formula & space group & case & method & theoretical band-gap energy [eV] \\
\hline
C₁₅H₁₇NO₂ & P-1, triclinic & - & HSE06 & 4.28 \\
Bi₃SbS₃ & P2₁/m, monoclinic & +1% biaxial strain in the (100) plane & revM06 & 2.29 \\
NiMn₂S₄ & C2/m, monoclinic & - & HSE06 & 0.00 \\
PdGe₄ & Ccce, orthorhombic & - & LDA & 0.00 \\
LaTa₂N₄ & Cmcm, orthorhombic & - & HSE06 & 0.00 \\
SrCaSn & Pnma, orthorhombic & - & HSE06 & 0.68 \\
HfAu₄ & I4/m, tetragonal & - & HSE06 & 0.00 \\
GeSiTe₃ & P2₁/c, monoclinic & - & HSE06 & 0.89 \\
AgGaSnS₄ & I-4, tetragonal & - & r2SCAN+rVV10 & 1.20 \\
CdZrSeO₆ & P312, trigonal & - & B1WC & 2.85 \\
Ba₂MgIrO₆ & Fm-3m, cubic & - & r²SCAN & 0.48 \\
BaSrMgB2S6 & Cm & - & r2SCANh & 2.64 \\